Simulation summary

We ran r2SCAN on strontium fluoroberyllate (P2₁/c) and found that its energy above the convex hull is 7 meV atom⁻¹, its E_coh is 5.44 eV per atom and its ρ_calc is 3.88 g/cm³.

When HgGa4P4Te (R3m) is calculated with PET-OMat-S (machine-learned potential), the lowest optical phonon frequency at Γ (imaginary shown as negative) is 12.31 cm-1.

When B₂SbAs (Cm) (Cm ordered phase, 56% dissimilar pairs) is calculated with PBEsol, the heat of formation is 0.2 eV per atom.

When CsCuAl₂Br₈ (P3̄) is calculated with r2SCAN+rVV10, the calculated band gap is 2.5 eV.